Simulation summary

At the r2SCAN level, CaCuAg (P2<sub>1</sub>/c) (remark: metallic, and in good metals electrons carry most of the heat) shows a bulk-to-shear modulus ratio of 3.07, a longitudinal wave speed c<sub>L</sub> of 3.87 km/s, a v<sub>t</sub> of 1.84 km/s, a Debye velocity of 2.07 km/s, a T<sub>Debye</sub> of 225 K and a κ<sub>ph</sub>,min of 0.56 W m⁻¹ K⁻¹.
According to r2SCAN, CsAgF3 (I4/mcm) has a magnetic moment per atom of 0.00 μB/atom.
At the r2SCAN level, Zr10Ir3Pt3 (P-62m) shows an interband ε<sub>2</sub> at 3 eV of 15 and an interband ε<sub>2</sub> at 5 eV of 11.
At the r2SCAN+rVV10 level, C13H10AgF3N4O3S (P-1) shows a minimum C–H interatomic distance of 1.08 Å, a minimum C–N interatomic distance of 1.28 Å, a minimum C–F interatomic distance of 1.34 Å, a closest C–C contact distance of 1.38 Å, a minimum O–S interatomic distance of 1.45 Å and a minimum Ag–N interatomic distance of 2.13 Å.
According to r2SCAN, RhPt6Zn (P4/mmm) has a partial DOS of Rh 4d states at E<sub>F</sub> per eV and Rh atom of 1.81, a partial DOS of Pt 5d states at E<sub>F</sub> per eV and Pt atom of 1.09 and a partial DOS of Zn 3d states at E<sub>F</sub> per eV and Zn atom of 0.011.
According to HSEsol, PbSiGe<sub>2</sub> (C2/m) has a mean density of states in a window of roughly ±0.2 eV centred on E<sub>F</sub> of 0.022 states/eV per atom.
At the r2SCAN level, Zr2AuB2 (Cmmm) shows a per-atom electron population of the occupied Zr(4d) states of 3.0, a centre of gravity of the occupied Zr 4d states with respect to the Fermi energy of -2.59 eV, a per-atom electron population of the occupied Au(5d) states of 9.5, a centre of gravity of the occupied Au 5d states with respect to the Fermi energy of -4.97 eV, a per-atom electron population of the occupied B(2p) states of 2.6 and a centre of gravity of the occupied B 2p states with respect to the Fermi energy of -3.84 eV.
According to r2SCAN, IrSi3As2 (P1) has a m*<sub>h</sub> (21° off [111]) of 0.37 m_e, a m*<sub>h</sub> (14° off [1−1−1]) of 0.58 m_e and a m*<sub>h</sub> (24° off [01−1]) of 0.76 m_e.